PBEsol+SOC gives TaRh (space group Pmma) an electronic density of states near the Fermi level (within about 0.2 eV) of 0.941 states/eV per atom and an average Fermi velocity of 4.031 10⁵ m/s. r²SCAN+rVV10 predicts that Li2SrNpCl8 (space group P2/m) has a hole effective mass perpendicular to the bc plane of 6.3 m_e, a m_h* along c of 15 m_e and a hole effective mass along the b axis of 30 m_e. HSE06 gives a N–F defect pair (NO–FO) in alpha-alumina (remark: shallow levels aren't counted) a lowest stable net charge of -2 e. r2SCAN gives Zr2NiPdCu2Ga2 (space group P-4m2) an unscreened plasma energy of the conduction electrons of 3.48 eV, a smallest eigenvalue of the unscreened plasma frequency tensor of 3.38 eV, an energy of the lowest plasmon mode of 14.84 eV, an α_s (opaque sample) of 49 %, a luminous transmittance of a 10 nm thick film of 30 % and an energy width ΔE of the hyperbolic window of 0.00 eV.